Computed values

SrCaAuZn [Amm2] | DFT-r2SCAN | conventional cell volume 224.6 Å³ | number of atoms in the cell 8
Ti<sub>3</sub>GaB [No. 221] | DFT (LDA) | conventional cell volume 72.26 Å³ | number of formula units Z 1
Ge<sub>3</sub>N<sub>4</sub> (trigermanium tetranitride) [No. 164] | DFT-r2SCAN | volume of the conventional unit cell 78.61 Å³ | number of atoms in the cell 7
ZnGeN<sub>2</sub> (zinc germanium dinitride) [No. 160] | vdW-DF-cx | unit cell volume (hexagonal axes) 139.3 Å³ | number of atoms in the cell 12
GeC [P-6m2] | DFT (LDA) | cell volume V 59.78 Å³ | number of atoms in the cell 4 | volume per atom 14.95 Å³
ScZr2Ta3C6 [C2/m] | DFT-r2SCAN | unit cell volume 285.1 Å³ | number of formula units Z 2
CsVO<sub>3</sub> (cesium vanadium trioxide) [No. 57] | DFT-PBE | unit cell volume (20 atoms) 454.2 Å³
Zr2GaC [R3m] | DFT-r2SCAN | unit-cell volume (hexagonal axes) 204.5 Å³ | number of formula units Z 3 | volume per atom 17.04 Å³